Computed values

We ran r2SCAN on Al2Ga2InSb5 [Imm2, No. 44] and found that its lowest optical phonon at the zone centre (negative if imaginary) is 41.95 cm⁻¹, its mean linear thermal expansion coefficient at 300 K is 5.162 10⁻⁶/K, its mean Grüneisen parameter at 300 K is 0.629, its heat capacity at constant pressure at 300 K is 234.9 J/(mol K) and its entropy at 298.15 K is 370.6 J/(mol K).
When Cu2CaO2 [Pnma, No. 62] (element: Ca) is calculated with r2SCAN+U, harmonic, at constant volume, the harmonic heat capacity at 298 K by r2SCAN+U is 104.5 J/(mol K).
When Nb6C3N2 [C2/m] is calculated with PBEsol+DMFT, the electronic heat capacity coefficient γ is 11.05 mJ/(mol K²).
We ran r2SCAN+rVV10 on TlNa3Br6 [P21/c, No. 14] and found that its isochoric heat capacity (50 K) is 136 J/(mol K), its isochoric heat capacity (100 K) is 205 J/(mol K), its isochoric heat capacity (200 K) is 237 J/(mol K), its isochoric heat capacity (298 K) is 244 J/(mol K), its isochoric heat capacity (600 K) is 248 J/(mol K) and its isochoric heat capacity (1000 K) is 249 J/(mol K).
We ran r2SCAN on CrHfSi [Pnma, No. 62] and found that its vibrational entropy (50 K) is 6.0 J/(mol K), its vibrational entropy (100 K) is 23.4 J/(mol K), its vibrational entropy (200 K) is 57.3 J/(mol K), its vibrational entropy (298 K) is 82.5 J/(mol K), its vibrational entropy (600 K) is 131.7 J/(mol K) and its vibrational entropy (1000 K) is 169.2 J/(mol K).
When InCuZr [F-43m, No. 216] is calculated with r2SCAN, the energy above hull is 6 meV/atom, the cohesive energy is 4.33 eV/atom, the states at Fermi level is 0.04 per eV per atom, the unenhanced Sommerfeld coefficient is 0.27 mJ/(mol K²) and the density is 7.51 g/cm³.
When Pd4Al [I4/m] is calculated with PBEsol+DMFT, the electronic heat capacity coefficient γ is 3.875 mJ/(mol K²).
We ran PBEsol+DMFT on Pt2Co3Rh [P2/m, No. 10] and found that its electronic heat capacity coefficient γ is 82.56 mJ/(mol K²).
We ran r2SCAN on RhSrO3 [Cmcm, No. 63] and found that its energy above hull is 0.0 meV/atom, its cohesive energy is 5.00 eV/atom, its states at Fermi level is 0.27 per eV per atom, its unenhanced Sommerfeld coefficient is 3.25 mJ/(mol K²) and its density is 6.55 g/cm³.
We ran r2SCAN on ZnTi6Sb2 [P-62m, No. 189] and found that its energy above hull is 34 meV/atom, its cohesive energy is 4.27 eV/atom, its states at Fermi level is 0.67 per eV per atom, its unenhanced Sommerfeld coefficient is 14.22 mJ/(mol K²), its density is 6.13 g/cm³ and its formation energy with spin-orbit coupling is -0.416 eV/atom.
When Pt3Bi2Sb2 [P21/c] is calculated with r2SCAN, the energy above hull is 61 meV/atom, the cohesive energy is 4.14 eV/atom, the states at Fermi level is 0.40 per eV per atom, the unenhanced Sommerfeld coefficient is 6.65 mJ/(mol K²), the density is 12.36 g/cm³ and the formation energy with spin-orbit coupling is -0.259 eV/atom.
We ran PBEsol+DMFT on Al9Ni2Sr [P6/mmm, No. 191] and found that its electronic heat capacity coefficient γ is 9.61 mJ/(mol K²).
When InAgRuMg [P-42m, No. 111] is calculated with PBEsol+DMFT, the electronic heat capacity coefficient γ is 4.412 mJ/(mol K²).
We ran r2SCAN on SnTaRu2 [I4/mmm, No. 139] and found that its energy above hull is 0.0 meV/atom, its cohesive energy is 6.30 eV/atom, its states at Fermi level is 0.34 per eV per atom, its unenhanced Sommerfeld coefficient is 3.20 mJ/(mol K²), its density is 13.05 g/cm³ and its formation energy with spin-orbit coupling is -0.349 eV/atom.
When EuSeO4 [Cmcm, No. 63] is calculated with r2SCAN, the energy above hull is 119 meV/atom, the cohesive energy is 4.42 eV/atom, the states at Fermi level is 0.24 per eV per atom, the unenhanced Sommerfeld coefficient is 3.42 mJ/(mol K²) and the density is 5.02 g/cm³.
When HfCaN2 [R-3m, No. 166] is calculated with r2SCAN, the vibrational entropy (50 K) is 4.4 J/(mol K), the vibrational entropy (100 K) is 18.4 J/(mol K), the vibrational entropy (200 K) is 50.8 J/(mol K), the vibrational entropy (298 K) is 79.6 J/(mol K), the vibrational entropy (600 K) is 140.8 J/(mol K) and the vibrational entropy (1000 K) is 189.6 J/(mol K).